r2SCAN+rVV10 with HSE06 band edges predicts that substitutional Mn on the In site in Bi3InSn2Se8 (space group No. 12) (remark: further charges may be stable) has a zero phonon line (electron capture at charge 0) of 0.48 eV.

r2SCAN+rVV10 predicts that GeSbS3 (space group No. 148) has a bulk modulus of 17 GPa.

r2SCAN+U gives CsTiO2 (space group No. 122) a largest atomic moment of 0.59 μB, a magnetisation of 0.00 T and a lead of parallel spins over the best other order of -5 meV per magnetic atom.

GAM gives CdHg2S2Se (space group No. 36) a volume of 29.2 Å³/atom.

r²SCAN predicts that Ca2Te2O7 (space group No. 8) has a mean Bader charge (Ca) of 1.64 e, a mean Bader charge (Te) of 2.82 e and a mean Bader charge (O) of -1.28 e.

HSE predicts that YIr2O6 (space group No. 162) has a calculated band gap of 0.81 eV.

HSE predicts that CuAl4GaO8 (space group R3m) has a bulk modulus of 207 GPa.

rVV10 predicts that Re2Se3Te (space group No. 187) (remark: without LO-TO splitting) has a highest zone-center phonon frequency of 243 cm-1.

HISS predicts that BN (boron nitride) (space group No. 216) (+3.6% uniaxial strain along [001]) has a lowest optical phonon at the zone centre (negative if imaginary) of 1060 cm⁻¹.

r2SCAN+rVV10 predicts that PbAcCuS3 (space group No. 11) has a volume of 25.0 Å³/atom.

r2SCAN+rVV10 with HSE06 band edges gives the LiYF4(112) (scheelite structure)/RuAl(110) interface an electron barrier of 3.83 eV.

r²SCAN predicts that B3AsPSb (space group No. 8) (remark: doubtful) has a mean electronic relative permittivity of 9.915 and a long-wavelength refractive index (mean over directions) of 3.149.

r²SCAN predicts that YSc2MgO (space group No. 123) has a colour CIELAB (L*) of 77, a colour CIELAB (a*) of -3, a colour CIELAB (b*) of 3 and a colour CIELAB (C*) of 4.

HSE gives substitutional N on the O site in Bi3SbO7 (space group No. 2) (site 2i at 0.09 0.93 0.27) a transition level above valence band (+1/0) of 0.62 eV, a transition level below conduction band (+1/0) of 2.91 eV, a transition level above valence band (0/-1) of 0.80 eV and a transition level below conduction band (0/-1) of 2.73 eV.

r²SCAN predicts that La3Pt8Cu (space group R3m) has an electrons per atom (filled shells, La 5d) of 2.2, a band centre from the Fermi level (filled shells, La 5d) of -3.36 eV, an electrons per atom (filled shells, La 4f) of 0.2, a band centre from the Fermi level (filled shells, La 4f) of -2.55 eV, an electrons per atom (filled shells, Pt 5d) of 8.9 and a band centre from the Fermi level (filled shells, Pt 5d) of -3.40 eV.

r2SCAN shifted to the HSE06 gap predicts that Ba3CaPa2N6 (space group No. 12) has a calculated onset above band gap of 0.48 eV, an onset of direct absorption at 10 per μm of 2.48 eV, a direct absorption at 589 nm of 4.7 per μm and an efficiency of an ideal solar cell 0.5 μm thick by direct absorption of 18.6 %.